TiSi2 on CdSe(10-10)
functional: r²SCAN with HSE06 band edges
remark: this method failed a lab check: a barrier's change between two contacts on one III–V crystal; this method failed a lab check: a barrier's change between two nitrides or other such compounds on Si or Ge
n-type barrier height: -0.0515 eV
p-type barrier height: 1.47 eV